Within HSE06+D3(BJ), KGaSSe in #160 (fixed TlGaSSe cell) is found to have a computed band gap of 0.0 eV. Ca₂SnRuO₆ in P2₁/c was studied in DFT (r2SCAN), where its sizes of spin moments (with spin-orbit coupling, Ru) equals 1.13 μB. Within a dielectric-dependent hybrid + SOC, Ba0.5Pb0.5TiO3/KNb0.75Sb0.25O3 on PbSnO3(001) is found to have a hole barrier from the first layer into the second of 0.512 eV, a computed first layer's gap of 2.653 eV and a computed second layer's gap of 3.017 eV. Sn$_\text{Sb}$ in half-Heusler ZrRhSb was studied in r2SCAN with HSE06 band edges, where its transition level above valence band (0/-1) equals 0.03 eV and its transition level below conduction band (0/-1) equals 1.51 eV. Within hybrid DFT (HSE06), K$_3$Cr$_{11}$S$_{18}$ in #12 is found to have a computed least direct gap of 2.31 eV. NiPt2O6 in P-31m was studied in DFT (r2SCAN), where its site moments (Ni) equals 1.75 μB, its site moments (Pt) equals 0.25 μB and its site moments (O) equals 0.26 μB. Within DFT-PBEsol, LiTi$_4$N$_5$ in #87 is found to have a density of 4.92 g/cm³, an energy above competing phases of -2 meV/atom and a states at Fermi level of 0.26 per eV per atom. B$_{24}$C$_3$O$_2$ in #8 was studied in r2SCAN+rVV10, where its density equals 2.59 g/cm³, its energy above competing phases equals 11 meV/atom and its cohesive energy equals 6.63 eV/atom.